Computed values

Task: estimate the r2SCAN+rVV10 result for Cs1 O2 P1 S1 in P-1.
Answer: isochoric molar heat capacity at 50 K 35.5 J/(mol K), isochoric molar heat capacity at 100 K 55.5 J/(mol K), isochoric molar heat capacity at 200 K 79.0 J/(mol K), isochoric molar heat capacity at 298 K 93.0 J/(mol K), isochoric molar heat capacity at 600 K 112.5 J/(mol K) and isochoric molar heat capacity at 1000 K 119.5 J/(mol K)

Q: What does r²SCAN give for Hf6C in P-31m?
A: The energy above the ground-state hull is 51 meV atom⁻¹, the E_coh per atom is 6.82 eV/atom, the DOS(E_F) is 0.53 per eV per atom, the bare Sommerfeld coefficient is 8.68 mJ/(mol K²), the theoretical density is 12.74 g/cc and the ΔH_f (incl. SOC) is -0.283 eV/atom.

Task: estimate the r²SCAN result for Mg3Ga2 in R-3c.
Answer: energy above the ground-state hull 85 meV atom⁻¹, E_coh per atom 2.24 eV/atom, DOS(E_F) 0.35 per eV per atom, bare Sommerfeld coefficient 4.10 mJ/(mol K²) and theoretical density 3.49 g/cc

Q: What does r²SCAN give for MoCo2 in Cmcm?
A: The energy above the ground-state hull is 177 meV atom⁻¹, the E_coh per atom is 4.85 eV/atom, the DOS(E_F) is 0.55 per eV per atom, the bare Sommerfeld coefficient is 3.87 mJ/(mol K²) and the theoretical density is 9.65 g/cc.

Task: estimate the r²SCAN result for Co1 Se2 Te1 in C2/m.
Answer: energy above the ground-state hull 100 meV atom⁻¹, E_coh per atom 3.16 eV/atom, DOS(E_F) 0.39 per eV per atom, bare Sommerfeld coefficient 3.68 mJ/(mol K²), theoretical density 6.51 g/cc and ΔH_f (incl. SOC) -0.156 eV/atom

Q: What does r2SCAN+rVV10 give for AuSiF6 in P-1?
A: The phonon contribution to the entropy (T = 50 K) is 21.6 J/(mol K), the phonon contribution to the entropy (T = 100 K) is 56.8 J/(mol K), the phonon contribution to the entropy (T = 200 K) is 122.4 J/(mol K), the phonon contribution to the entropy (T = 298 K) is 176.8 J/(mol K), the phonon contribution to the entropy (T = 600 K) is 296.8 J/(mol K) and the phonon contribution to the entropy (T = 1000 K) is 393.6 J/(mol K).

Q: What does r²SCAN give for Ga1 La6 Zn1 in I4/mmm?
A: The energy above the ground-state hull is 11 meV atom⁻¹, the E_coh per atom is 3.76 eV/atom, the DOS(E_F) is 0.72 per eV per atom, the bare Sommerfeld coefficient is 13.52 mJ/(mol K²) and the theoretical density is 6.17 g/cc.

Task: estimate the r²SCAN result for beta1-Cu3Al in Fm-3m.
Answer: isochoric molar heat capacity at 50 K 25.6 J/(mol K), isochoric molar heat capacity at 100 K 58.0 J/(mol K), isochoric molar heat capacity at 200 K 84.8 J/(mol K), isochoric molar heat capacity at 298 K 92.4 J/(mol K), isochoric molar heat capacity at 600 K 98.0 J/(mol K) and isochoric molar heat capacity at 1000 K 99.2 J/(mol K)
In the lab, Cu3Al (phase not stated) shows a heat capacity of 96.4 J/(mol K) (298 K).